First-principles data

Fr4ZnAs2 (R-3m) | r²SCAN+rVV10 | hole effective mass mh* in the (001) plane: 1.1 mₑ | hole effective mass along the c axis: 1.2 mₑ